Formula	Space group	System	Theory	Remark	Result	measured
Ba3ZrO5	Pnma	-	r2SCAN	-	computed bandgap 3.5 eV	-
AsIZn$_2$	No. 122	carriers: holes, per-atom: 0.05	r2SCAN	-	r2SCAN superconducting transition temperature at a doping of 0.05 holes per atom 1.0 K; superconducting T$_c$ from an anisotropic r2SCAN calculation at a hole concentration of 0.05 per atom 1.0 K; λ (r2SCAN, 0.05 holes/atom) 0.50; logarithmic average phonon frequency ω$_{log}$ at 0.05 holes per atom in r2SCAN 8.5 meV	-
CeAmPo6	Amm2	-	r2SCAN+rVV10	-	DOS at E$_F$ 0.62 per eV per atom	-
CsAu$_2$As (cesium gold arsenide)	No. 63	-	r2SCAN+rVV10	-	density of states effective mass for electrons 0.42 m_e; effective density of states for electrons at room temperature 6.9e+18 per cm³; splitting between the lowest and second-lowest conduction bands 0.21 eV; hole effective mass 0.66 m_e; hole density-of-states effective mass 2.3 m_e; effective density of states in the valence band at room temperature 8.8e+19 per cm³	-
La2Rh3Au	R-3m	-	MACE-MPA-0 (machine-learned potential)	-	frequency of the lowest Γ-point optical mode (negative values denote imaginary frequencies) 48.56 cm-1	-
Ag$_2$MgS$_4$Si	No. 82	H in an interstitial position, in the growth regime where the defect forms most readily	r2SCAN with HSE06 band edges	-	energy of defect formation with the Fermi level at the gap centre 1.69 eV	-
Sr2As	I4/mmm	(100) surface, 4.8 Å film	HSE06	doubtful: so small a gap may close between the k-points	computed bandgap 0.1 eV	-
CrRu3Ga2	P-3m1	double counting: fixed, kelvin: 600	PBEsol+DMFT at 600 K with a fixed double counting	-	magnetic-ion share of the DMFT DOS at the gap edge where that share is smaller (0 if gapless or if a wide band sets the gap) 0.00 %	-
Au$_2$BaS$_4$Si	No. 23	temp. 600 K	r2SCAN+rVV10	-	median speed of the phonons responsible for heat conduction along the easiest heat-flow direction 1.2 km s⁻¹; median lifetime of the phonons responsible for heat conduction along the easiest heat-flow direction 4.2 ps	-
MgPt$_4$Al$_3$ intermetallic	No. 51	-	r2SCAN	-	400–700 nm absorption cross section per volume of a sphere in water in the small-particle limit 19 μm²/μm³; 700–1350 nm absorption cross section per volume of a sphere in water in the small-particle limit 5.2 μm²/μm³	-
LaN$_2$P	No. 15	-	r2SCAN	-	root-mean-square displacement of nitrogen atoms along a at 298 K 0.093 angstrom; r.m.s. amplitude of vibration of nitrogen parallel to the b axis at 298 K 0.109 angstrom; u$_{rms}$,∥c(N, 298 K) 0.087 angstrom	-
PbSn$_3$Se$_4$ (lead tin selenide)	No. 65	-	SG4	-	average volume per atom 26 A^3/atom	-
LaSc$_2$Zn$_9$ intermetallic	No. 166	-	r2SCAN	-	400–700 nm absorption cross section per volume of a sphere in water in the small-particle limit 17 μm²/μm³; 700–1350 nm absorption cross section per volume of a sphere in water in the small-particle limit 5.7 μm²/μm³	-
spinel nickel germanate	-	-	r2SCAN+U	-	largest atom-resolved magnetic moment 1.70 μB; saturation magnetic polarisation J$_s$ 0.00 T; energy of the lowest non-ferromagnetic order relative to the ferromagnetic state -3 meV per magnetic atom	ordered moment 2.2 μB (spinel, for Ni, neutron diffraction)
Ti4Mn3Pt	Pmmm	-	r2SCAN	-	worst-axis resistivity scaling figure of merit ρ$_0$ × λ 21.4 ×10⁻¹⁶ Ω m²; spin polarisation of the current -16 %	-
GeIrSiTi	No. 99	-	PBEsol	-	frequency of the lowest Γ-point optical mode (negative values denote imaginary frequencies) 79.17 cm-1	-